LaN2 (Fm-3m) by DFT (LDA) -> volume per atom 15.5 Å³ per atom
GeO₁₆Si₆Sn (C2, no. 5) by DFT (r2SCAN) (remark: doubtful) -> directional harmonic mean hole mass ⟨1/mh*⟩⁻¹ 3.377 m_e
CuO₂Sn (P4mm, no. 99), two-dimensional crystal, 3 layers by PBE+D3(BJ)+U (remark: doubtful) -> cleaving energy 0.37 J/m²
HfNbPt2 (Amm2) by DFT (r2SCAN) -> density 15.33 g/cm³, formation energy with respect to competing phases 111 meV per atom, cohesion energy 6.89 eV per atom, DOS(EF) 0.43 per eV per atom
antifluorite Rb2Se (Fm-3m), -1.2% biaxial strain in the (001) plane by DFT (PBE) -> strain energy 1.437 meV per atom, half-trace of the in-plane stress tensor (compression negative) -0.342 GPa
HfN₂Pb (P4/nmm, no. 129) by hybrid DFT (HSE06) -> theoretical lowest direct band-gap energy E_dir 1.311 eV
Al₃CoNiPt (P4mm, no. 99) by DFT (r2SCAN) -> density of states within about 0.2 eV of the Fermi energy 0.437 states/eV per atom, isotropic shear modulus μ (Hill approximation) 82.25 GPa, modulus of elasticity (Hill average) 216.2 GPa, C11 278.2 GPa, C12 131.3 GPa, C13 171.9 GPa
Bi₂Sb₄Se₆Te₃ (C2/m, no. 12), two-dimensional crystal, 2 layers by PET-MAD-S 1.6+D3(BJ) (machine-learned potential) -> cleaving energy 0.35 J/m²
gallium monoselenide, two-dimensional crystal by HSE06@PBE -> theoretical band gap Eg 2.78 eV
rhombohedral Cr2S3 (R-3) by DFT (r2SCAN) -> electron density-of-states effective mass 1.16 m_e, effective electron mass mn* in the direction of lowest mass 0.61 m_e, maximum directional electron effective mass 1.58 m_e, energy separation to the next conduction band at the CBM 0.00 eV, m*_DOS,h 1.55 m_e, effective hole mass mh* along the direction of smallest mass 1.11 m_e
TlGaBi2 (P4/mmm) by SevenNet-0 (machine-learned potential) -> C44 2.79 GPa
AuInPd₂Sn₂ (P3̄m1, no. 164) by DFT (PBEsol) -> a-axis lattice constant 4.584 Å, lattice constant c 6.387 Å, density 10.89 g/cm³, average distance from each atom to its closest neighbor 2.791 Å